Calculations on C₁₃H₁₀BrClN₂PdS in P1̄ with r²SCAN+rVV10 shifted to the HSE06 gap yield a refractive index at 589 nm (at 25° from a) of 1.72, a refractive index at 589 nm (at 23° from b) of 2.33 and a refractive index at 589 nm (at 40° from c) of 3.06. With DFT-r2SCAN, we obtain for a-NiTa (atomic ratio Ni:Ta = 50:50) (remark: a learned potential made the glass; some cells are partly ordered) a density of 13.9 g/cm³. With DFT-HSE06, we obtain for SrHf₂F₁₁ in Ibam a sizes of the largest moments within atomic spheres (F) of 0.17 μB. Calculations on Ac₆ReO₁₂ in R3̄ with DFT-r2SCAN yield a formation energy of -3.3 eV per atom. Calculations on TiTaAl in Pnma with DFT-r2SCAN yield a shear modulus of 72.4 GPa, a Young's modulus of 187 GPa, a Poisson ratio of 0.29, a density of 8.43 g/cm³, a hydrostatic bulk modulus of 148 GPa and a universal anisotropy index of 0.35. Calculations on Cu₃AsO₄ in Pc (temperature: 300) with Boltzmann equation in PET-MAD, on a structure that the potential relaxed and DFT didn't yield a mean width of the phonons, as a share of their frequency, at 300 K by the Boltzmann equation in a learned potential of 12.36 %. With DFT-r2SCAN, we obtain for Ca₂NiIr₃ in R3̄m a resistivity times mean free path along worst axis of 26.0 ×10⁻¹⁶ Ω m² and a spin polarisation of current of 10 %. Calculations on the Be_{B} defect in Ag₂AlBSe₄ in I4̄ (under the most favorable growth conditions for the defect) with r²SCAN with HSE06 band edges yield a formation energy with Fermi level at valence band top (charge 0) of 0.74 eV and a formation energy with Fermi level at valence band top (charge -1) of 0.86 eV.